| crystal | symmetry | system | theory | result | observed |
|---|---|---|---|---|---|
| La2CuInS5 | Pnma, #62 | - | r2SCAN meta-GGA | distance to the next valence band 0.00 eV | - |
| BaMn2O4 | Pbcm | - | r2SCAN+U | net moment 0.00 μB per atom | - |
| CaVSi2O6 | C2/c, #15 | - | r2SCAN+U | net moment 0.00 μB per atom | - |
| CaRhAg | Imma | - | r2SCAN meta-GGA | width of hyperbolic range 0.00 eV; mean interband ε2 from 800 to 2500 nm 35 | - |
| 1T-TaS2–h-BN monolayer interface | - | - | r2SCAN+rVV10 | unrelaxed work of separation 0.280 J/m²; spacing 3.34 Å; work function of the contact 5.191 eV | - |
| Mg2Zn2SiGeO8 | Cm, #8 | - | r2SCAN meta-GGA | mean electron mass 0.35 electron masses | - |
| Sr3TiFe2O9 | P4/mmm, #123 | -1.6% uniaxial strain along [110] | r2SCAN meta-GGA | lattice constant a 3.841 Å; lattice constant c 11.64 Å; density 5.480 g/cm³; mean distance to the nearest neighbour 2.074 Å; shortest distance from Ti to its first shell of neighbours 1.920 Å; longest distance from Ti to its first shell of neighbours 1.975 Å | - |
| ZB InAs | - | Mn_In | r2SCAN+rVV10 with HSE06 band edges | transition level above valence band (0/-1) 0.16 eV; transition level below conduction band (0/-1) 0.27 eV | InAs (F-43m): defect level above the valence band = 23 meV (for Mn, acceptor, InMnAs alloy film, acceptor concentration up to 1.0e18 cm-3), defect level above the valence band = 17 meV (for Mn, acceptor, InMnAs alloy film, lowered by acceptor concentration of 1.5e18 cm-3) |
| HfZr2AuN | P4/mmm | - | DFT (PBEsol) | transverse speed of sound in a polycrystal 2.733 km/s; elastic Debye temperature 353.5 K | - |
| AgIn2Te3At | Cm, #8 | - | r2SCAN shifted to the HSE06 gap with spin–orbit coupling | refractive index at long wavelengths 2.87; electronic permittivity 8.26; refractive index at 589 nm 3.39; birefringence at long wavelengths 0.106; birefringence at 589 nm 0.440; onset of direct absorption at 1 per μm 1.09 eV | - |
| ScPtZn3 | Pm-3m, #221 | - | r2SCAN meta-GGA | permittivity at 633 nm (ε1) -4.8; permittivity at 633 nm (ε2) 14 | - |
| Zr2GeSb | R-3m, #166 | - | r2SCAN meta-GGA | mean Bader basin volume (Zr) 15.6 Å³; mean Bader basin volume (Ge) 26.9 Å³; mean Bader basin volume (Sb) 32.6 Å³ | - |
| (11-23) HgGa4P4Se surface | R3m, #160 | - | r2SCAN meta-GGA | surface energy 0.75 J/m² | - |
| Li4GaAl3O8 | R-3m, #166 | - | r2SCAN with spin–orbit coupling | valence spin splitting 0.00 meV; valence spin splitting coefficient α 0.00 eV Å; conduction spin splitting 0.00 meV; conduction spin splitting coefficient α 0.00 eV Å | - |
| ZrCoCuSi2 | I-4m2 | - | r2SCAN meta-GGA | mean Bader basin volume (Zr) 13.9 Å³; mean Bader basin volume (Co) 12.9 Å³; mean Bader basin volume (Cu) 12.4 Å³; mean Bader basin volume (Si) 14.9 Å³ | - |
| KMg4SbBi2 | P4/mmm, #123 | +0.8% uniaxial strain along [001] | r2SCAN meta-GGA | volume 31.6 Å³ per atom | - |